## RbAcCoO4 (space group P21/m)
r2SCAN+U results
distance to the next valence band of its spin: 0.01 eV

## ScGe₂ (space group Cmcm, no. 63)
r2SCAN meta-GGA results
resistivity at 300 K of a square wire 8 nm wide in r2SCAN: 24.4 μΩ cm

## SrPb₂Te₃ (space group Immm, no. 71), lattice parameters set to SrSn₂Te₃ values
PET-OMat-S (machine-learned potential) results
shear modulus (Hill average): 21.00 GPa
Young's modulus (Hill average): 54.44 GPa
Poisson's ratio (Hill average): 0.296
longitudinal speed of sound in a polycrystal: 3.217 km/s
transverse speed of sound in a polycrystal: 1.731 km/s
elastic Debye temperature: 176.0 K

## SrGa₂S₄ (space group Cccm, no. 66)
r2SCAN meta-GGA results
electronic permittivity: 4.76
ionic permittivity: 4.03
refractive index: 2.18
birefringence: 0.234
reflectance below the gap: 0.138
electronic polarisability: 22.2 Å³ per formula unit